Simulation summary

According to DFT (r2SCAN), ZrCu6Zn6 in Immm has an elastic modulus c$_{11}$ of 199 GPa, an elastic modulus c$_{12}$ of 88.5 GPa, an elastic modulus c$_{13}$ of 86.5 GPa, an elastic modulus c$_{22}$ of 233 GPa, an elastic modulus c$_{23}$ of 79.2 GPa and an elastic modulus c$_{33}$ of 223 GPa.
According to DFT (r2SCAN), SrBiCuOSe$_2$ in P2$_1$/m has an elastic modulus c$_{46}$ of -1.1 GPa.
At the DFT (r2SCAN) level, HfVSi in P4/nmm shows an elastic modulus c$_{11}$ of 220 GPa, an elastic modulus c$_{12}$ of 191 GPa, an elastic modulus c$_{13}$ of 92.5 GPa, an elastic modulus c$_{33}$ of 355 GPa, an elastic modulus c$_{44}$ of 118 GPa and an elastic modulus c$_{66}$ of 170 GPa.
According to DFT (r2SCAN), CuGaSn in R-3m has an elastic modulus c$_{11}$ of 113 GPa, an elastic modulus c$_{12}$ of 62.7 GPa, an elastic modulus c$_{13}$ of 63.0 GPa, an elastic modulus c$_{33}$ of 109 GPa, an elastic modulus c$_{44}$ of 21.7 GPa and an elastic modulus c$_{14}$ of -1.5 GPa.
According to DFT (r2SCAN), Nb$_3$Ni$_5$Sb$_5$ in C2 has an elastic modulus c$_{44}$ of 71.0 GPa, an elastic modulus c$_{55}$ of 58.5 GPa, an elastic modulus c$_{66}$ of 67.1 GPa, an elastic modulus c$_{15}$ of 8.5 GPa, an elastic modulus c$_{25}$ of 2.4 GPa and an elastic modulus c$_{35}$ of 0.6 GPa.
At the DFT (r2SCAN) level, M'-ErTaO$_4$ shows an elastic modulus c$_{44}$ of 62.7 GPa, an elastic modulus c$_{55}$ of 78.5 GPa, an elastic modulus c$_{66}$ of 76.9 GPa, an elastic modulus c$_{15}$ of 19.5 GPa, an elastic modulus c$_{25}$ of -7.2 GPa and an elastic modulus c$_{35}$ of 14.4 GPa.
At the r²SCAN+rVV10 level, Ba6AgN2 in C2/m shows an elastic modulus c$_{44}$ of 11.5 GPa, an elastic modulus c$_{55}$ of 7.4 GPa, an elastic modulus c$_{66}$ of 11.7 GPa, an elastic modulus c$_{15}$ of -3.6 GPa, an elastic modulus c$_{25}$ of -4.7 GPa and an elastic modulus c$_{35}$ of -5.2 GPa.
At the r²SCAN+rVV10 level, C$_{11}$H$_{10}$N$_2$O$_4$ in P$\bar{1}$ shows an elastic modulus c$_{45}$ of 2.0 GPa, an elastic modulus c$_{46}$ of 0.6 GPa and an elastic modulus c$_{56}$ of 0.3 GPa.
According to r²SCAN+rVV10, C$_8$H$_{14}$N$_4$O in P$\bar{1}$ has an elastic modulus c$_{11}$ of 22.8 GPa, an elastic modulus c$_{12}$ of 6.7 GPa, an elastic modulus c$_{13}$ of 7.9 GPa, an elastic modulus c$_{22}$ of 39.6 GPa, an elastic modulus c$_{23}$ of 6.9 GPa and an elastic modulus c$_{33}$ of 15.4 GPa.
According to DFT (r2SCAN), Zr3NiIr2GaAl2 in Amm2 has an elastic modulus c$_{11}$ of 197 GPa, an elastic modulus c$_{12}$ of 150 GPa, an elastic modulus c$_{13}$ of 151 GPa, an elastic modulus c$_{22}$ of 256 GPa, an elastic modulus c$_{23}$ of 100 GPa and an elastic modulus c$_{33}$ of 255 GPa.
According to r²SCAN+rVV10, BaSrAs$_2$ in P$\bar{6}$2m has an elastic modulus c$_{11}$ of 67.1 GPa, an elastic modulus c$_{12}$ of 29.2 GPa, an elastic modulus c$_{13}$ of 27.2 GPa, an elastic modulus c$_{33}$ of 69.8 GPa and an elastic modulus c$_{44}$ of 28.3 GPa.
According to DFT (r2SCAN), HfZrSi$_2$ in Pmc2$_1$ has an elastic modulus c$_{44}$ of 103 GPa, an elastic modulus c$_{55}$ of 149 GPa and an elastic modulus c$_{66}$ of 84.9 GPa.